First-principles data

r²SCAN predicts that tetragonal CaLa2YRh (P4/mmm) has a main component Vzz of the EFG tensor at Ca of -0.07 ×10²¹ V/m², an asymmetry parameter of the electric field gradient at Ca of 0.00, a magnitude of e²qQ/h at the Ca site of 0.068 MHz, a highest ν_NQR(Ca) of 0.015 MHz, a main component Vzz of the EFG tensor at La of 3.67 ×10²¹ V/m² and an asymmetry parameter of the electric field gradient at La of 0.84.

r2SCAN+rVV10 gives Ba3AsN (C2/m) a ΔE(VB1–VB2) of 0.22 eV.

HSE predicts that MgMn2Se3 (Immm) has an ε∞ of 7.29, a RI of 2.70, a birefringence Δn of 0.020, a normal-incidence reflectivity from ε∞ of 0.211 and an αe of 19.6 Å³ per formula unit.

SevenNet-l3i5 (machine-learned potential) gives rhombohedral InGa4N3Sb2 (R3m) a heat of formation of 0.0 eV per atom.

r²SCAN gives rhombohedral strontium orthoborate (Sr3(BO3)2) (R-3c) a main component Vzz of the EFG tensor at Sr of 8.82 ×10²¹ V/m², an asymmetry parameter of the electric field gradient at Sr of 0.02, a magnitude of e²qQ/h at the Sr site of 65.1 MHz, a highest ν_NQR(Sr) of 10.8 MHz, a main component Vzz of the EFG tensor at B of 2.68 ×10²¹ V/m² and an asymmetry parameter of the electric field gradient at B of 0.00.

r²SCAN predicts that monoclinic Li3BiZn2O6 (C2/m) has a main component Vzz of the EFG tensor at Bi of -5.79 ×10²¹ V/m², an asymmetry parameter of the electric field gradient at Bi of 0.99, a magnitude of e²qQ/h at the Bi site of 59.1 MHz, a highest ν_NQR(Bi) of 9.02 MHz, a main component Vzz of the EFG tensor at Zn of 1.10 ×10²¹ V/m² and an asymmetry parameter of the electric field gradient at Zn of 0.39.

r²SCAN gives Na2CeO3 (C2/m) a hole effective mass at 12 degrees from the crystallographic a direction of 2.2 m0, an effective hole mass parallel to b of 3.7 m0 and a hole mass 12° off the ab-plane normal of 9.6 m0.

r²SCAN predicts that the (100) surface of Lu3Cu4Si4 (Immm) (ending in Lu3Cu4Si4 over Lu3Cu4Si4) has an outward displacement of the outermost Lu atoms relative to the slab centre of 0.00 Å, an outward displacement of the outermost Si atoms relative to the slab centre of 0.08 Å and an outward displacement of the outermost Cu atoms relative to the slab centre of -0.15 Å.

r2SCAN+rVV10 gives monoclinic Rb2ScPaSe4 (P2/m) a main component Vzz of the EFG tensor at Sc of -0.37 ×10²¹ V/m², an asymmetry parameter of the electric field gradient at Sc of 0.38, a magnitude of e²qQ/h at the Sc site of 1.96 MHz and a highest ν_NQR(Sc) of 0.415 MHz.

r2SCAN+rVV10 gives triclinic Bi4(O2)F10 (P-1) a theoretical density of 8.27 g/cc, a ΔE vs. competing phases of 112 meV/atom and a cohesive energy Ec of 3.83 eV per atom.

r2SCAN+rVV10 predicts that a film of Y2SiO5(20-1) [C2/c] on CoSi2(111) [Fm-3m] (remark: an idealized interface; this method failed its lab check) has an inverse interface capacitance 1/Ci (ions frozen) of 1.3 m²/F and an interface contribution to EOT (frozen ions) of 0.5 Å.

r2SCAN+DMFT at 600 K with a fixed double counting predicts that orthorhombic NiIr5 (Pmmn) has a proportion of states on the magnetic ions at the poorer edge of the DMFT band gap, defined as 0 if the gap is absent or set by a broad band of 0.00 %.

r²SCAN predicts that tetragonal LaPdAuSi2 (I-4m2) has an average atomic basin volume of lanthanum from Bader analysis of 20.8 Å³, an average atomic basin volume of palladium from Bader analysis of 19.1 Å³, an average atomic basin volume of gold from Bader analysis of 22.0 Å³ and an average atomic basin volume of silicon from Bader analysis of 16.3 Å³.

r²SCAN gives Ba6SrZr(BO3)6 (R-3) (at 600 K) a κL along a in a single 100 nm grain of 0.84 W/(m·K), an intragrain lattice thermal conductivity along b for a grain size of 100 nm of 0.84 W/(m·K) and a phonon thermal conductivity in the c direction inside one 100 nm grain of 0.98 W/(m·K).

r²SCAN predicts that MgCu2Zn6 (Immm) has a color coordinate L* of 87, a CIELAB a* of -1, a b* coordinate in CIELAB colour space of -2 and a chroma C* of 2.

a thermal average over PBEsol's bands (fitted to HSE06's) predicts that BaHfN2 (P4/nmm) has an electron conductivity mass m*c from the HSE06 band structure of 0.302 m0.

r2SCAN+U predicts that monoclinic NaLi2Co(CO3)(PO4) (P21) has a net magnetic moment μ of 0.0 μB per atom.

r2SCAN with HSE06 band edges predicts that Mg-site Ni in tetragonal CuMg2InS4 (I-42m) (remark: further charges may be stable) has a zero-phonon line for electron capture in charge state +1 of 1.77 eV, a lattice relaxation energy for electron capture by the +1 charge state of 0.22 eV, a mean energy of the phonons coupled to electron capture by a center of charge +1 of 30 meV, a lower limit on the Huang–Rhys factor for electron capture by a center of charge +1 of 7.3, a classical activation energy for non-radiative electron capture by a centre of charge +1 of 2.75 eV and an emission peak energy for radiative electron capture in charge state +1 of 1.55 eV.

r²SCAN predicts that monoclinic WCr3Pt4 (C2/m) has a volume of 15 Å³ per atom.

r²SCAN gives rhombohedral Lu6IrO12 (R-3) a frequency of the highest phonon mode of 715 cm^-1, a first moment of the normalized phonon density of states of 327 cm^-1, a first-moment Debye temperature of 627 K, a largest phonon band gap of 30 cm^-1, a zero-point energy (ZPE) of 60.8 meV/atom and a specific heat cv at 298 K of 0.261 J/(g K).

r2SCAN+rVV10 predicts that tetragonal Hf7Ta7O12H10 (P-4m2) has a theoretical density of 12.26 g/cc, a ΔE vs. competing phases of 75 meV/atom, a cohesive energy Ec of 6.51 eV per atom and a DOS(EF) of 0.12 per eV per atom.

HSE gives hexagonal Ti2CuPtGa2 (P-6m2) a density of electronic states g(E) within roughly 0.2 eV on either side of the Fermi level of 0.526 states/eV per atom.

r²SCAN gives cubic Cu6GaO8 (Fm-3m) a copper 3d density of states at the Fermi energy per eV per copper atom of 0.053, a gallium 4s density of states at the Fermi energy per eV per gallium atom of 0.00, a gallium 4p density of states at the Fermi energy per eV per gallium atom of 0.008 and an oxygen 2p density of states at the Fermi energy per eV per oxygen atom of 0.035.

r²SCAN gives hexagonal TiTa3S6 (P6322) a modulus of rigidity of 75.0 GPa, an E of 181 GPa, a ν of 0.20, a theoretical density of 7.20 g/cc, a bulk modulus of 101 GPa and a Ranganathan–Ostoja-Starzewski anisotropy index of 0.13.

r²SCAN predicts that Li4Au2InAl (P-4m2) has an ε′(633 nm) of -15 and an imaginary relative permittivity (2nk) at 633 nm of 3.4.

r²SCAN gives tetragonal IrCuZn2 (P4/mmm) a color coordinate L* of 74, a CIELAB a* of 0.00, a b* coordinate in CIELAB colour space of -2 and a chroma C* of 2.

r2SCAN+U predicts that orthorhombic ZnAlVO4 (Imma) has a convex hull distance ΔE_hull of 20 meV/atom and a theoretical density of 4.89 g/cc.

HSE gives rhombohedral TlPuBr6 (R-3) a computed smallest direct band-gap energy Eg,dir of 1.45 eV.

MACE-MPA-0 (machine-learned potential) gives orthorhombic Sr2CoAuIn4 (Amm2) a heat of formation of -0.4 eV per atom.

HSE gives O-site N adjacent to Al-site Si in theta-aluminum oxide a double donor level (2+/+) above Ev of 0.48 eV, a double donor level (2+/+) below Ec of 6.09 eV, a donor level (+/0) above Ev of 1.65 eV and a donor level (+/0) below Ec of 4.92 eV.

vdW-DF predicts that Bi substituting for Zn in KZnB3O6 (P-1) (1 in 4) (remark: doubtful: differences from other cells or methods may come from unequal k-meshes, smearings or other settings) has a maximum local spin moment of 0.658 μB.

r²SCAN gives monoclinic Sr6MgRu2O12 (C2/m) a volume of 14 Å³ per atom.